Simulation summary

Crystal & Space group & Method & Result \\
\hline
Rh2Sb & Fm-3m, No. 225 & r²SCAN & unit cell volume 215.4 Å³; number of formula units Z 4 \\
Ge2N2O & Imm2, No. 44 & PET-MAD-S 1.6 (machine-learned potential) & unit cell volume (10 atoms) 137.8 Å³ \\
ScNi2Pt2Au & Imm2, No. 44 & r²SCAN+rVV10 & unit cell volume 177.2 Å³; number of formula units Z 2; volume per atom 14.77 Å³ \\
AuAg4Sb & P2/m, No. 10 & HSE03 & unit cell volume 113.2 Å³; number of formula units Z 1 \\
Cu3Au-type NiPt3 & - & GGA-PBE & unit cell volume 58.22 Å³; number of formula units Z 1 \\
CmPt2 & Fd-3m, No. 227 & LDA & unit cell volume (24 atoms) 433.3 Å³ \\
BiTeI & P3m1 & r²SCAN+D4 & unit cell volume (Z = 1) 117.1 Å³ \\
potassium tantalate (KTaO3) & Pm-3m, No. 221 & HSE & unit cell volume (Z = 1) 63.42 Å³; volume per atom 12.68 Å³ \\
Fe2AsCl & R3m, No. 160 & MACE-MPA-0 (machine-learned potential) & unit cell volume (hexagonal axes, 12 atoms) 206.1 Å³ \\
TbMnHgIn3 & Cmcm, No. 63 & GGA-PBE & unit cell volume (Z = 4) 558.2 Å³ \\
Pr5Si4 & P41212 & r²SCAN & unit cell volume (36 atoms) 975.2 Å³; volume per atom 27.09 Å³ \\
alpha-Mg3Bi2 & P-3m1 & PBE+D3 & unit cell volume (Z = 1) 135.7 Å³ \\
Li5Nb5WO18 & P1, No. 1 & HSE & unit cell volume (Z = 1) 344.8 Å³ \\
CdAgZn & P-6m2, No. 187 & LAK & unit cell volume 57.81 Å³; number of atoms in the cell 3 \\
ZrRuAl & P-62m, No. 189 & SCAN+rVV10 & unit cell volume (9 atoms) 150.9 Å³ \\
AgFeP & P-62m, No. 189 & PET-OMat-S (machine-learned potential) & unit cell volume 134.6 Å³; number of formula units Z 3 \\